Simulation summary

ZnTeS (S content 51.1%) [F-43m], disordered solid solution / r2SCAN+rVV10 / mean Zn–Te NN distance 2.60 Å / mean Zn–S NN distance 2.37 Å
Sn(O0.9405S0.0595)2 [P42/mnm], disordered solid solution / r²SCAN / mean Sn–O NN distance 2.08 Å / mean Sn–S NN distance 2.37 Å
Mo0.738Cr0.262Si2 [P6222], disordered solid solution / r²SCAN / mean Mo–Si NN distance 2.60 Å / mean Cr–Si NN distance 2.55 Å
Fe0.75Mo0.25 [Im-3m], random alloy / r²SCAN / average NN distance d(Fe–Fe) 2.52 Å / mean Fe–Mo NN distance 2.57 Å / average NN distance d(Mo–Mo) 2.58 Å
Gd0.125Y0.875TaO4 [C2/c], disordered solid solution / r²SCAN / mean Gd–O NN distance 2.39 Å / mean Y–O NN distance 2.36 Å
YTi0.25Cr0.75O3 [Pnma], random alloy / r2SCAN+U / mean Ti–O NN distance 2.03 Å / mean Cr–O NN distance 1.99 Å
Ca0.25Y0.75VO3 [Pnma], disordered solid solution / r2SCAN+U (remark: One of its two starts of the spins gave no result, and may have been far lower, so its energies are only upper limits) / mean Ca–O NN distance 2.49 Å / mean Y–O NN distance 2.42 Å
Lu2Ru0.5Sn1.5O7 [Fd-3m], random alloy / r²SCAN / mean Ru–O NN distance 2.00 Å / mean Sn–O NN distance 2.04 Å
Ni2Si0.25Ge0.75O4 [Fd-3m], random alloy / r2SCAN+U / mean Si–O NN distance 1.66 Å / mean Ge–O NN distance 1.78 Å
Sb0.25Bi0.75Te [P-3m1], disordered solid solution / r2SCAN+rVV10 / average NN distance d(Sb–Sb) 2.89 Å / mean Sb–Bi NN distance 2.98 Å / mean Sb–Te NN distance 3.11 Å / average NN distance d(Bi–Bi) 3.05 Å / mean Bi–Te NN distance 3.16 Å
Fe0.75Cu2.25Sn [P63/mmc], disordered solid solution / r²SCAN / average NN distance d(Fe–Fe) 2.59 Å / mean Fe–Cu NN distance 2.72 Å / mean Fe–Sn NN distance 2.76 Å / average NN distance d(Cu–Cu) 2.68 Å / mean Cu–Sn NN distance 2.75 Å
Cd0.367Mg0.633CN2 [R-3m], disordered solid solution / r²SCAN / mean Cd–N NN distance 2.36 Å / mean Mg–N NN distance 2.21 Å
Zn0.625Mg0.375TiO3 [R-3], disordered solid solution / r²SCAN / mean Zn–O NN distance 2.12 Å / mean Mg–O NN distance 2.10 Å
Sr1.476Ca1.524SnO [Pm-3m], disordered solid solution / r2SCAN+rVV10 / mean Sr–O NN distance 2.54 Å / mean Ca–O NN distance 2.43 Å